{"formula": "CrN5Sr5", "sg": "#12", "xc": "r2SCAN", "total magnetic moment per atom [μ_B/atom]": 0.00}
{"formula": "Co2Ag3Al3", "sg": "P4/mmm", "case": "at 10 GPa", "xc": "PBEsol", "total magnetic moment per atom [μ_B/atom]": 0.09}
{"formula": "CoMn6Ni4Pt", "sg": "#38", "xc": "r2SCAN", "total magnetic moment per atom [μ_B/atom]": 2.39}
{"formula": "Cu3CdCl8", "sg": "C2/m", "xc": "r²SCAN+rVV10", "total magnetic moment per atom [μ_B/atom]": 0.00}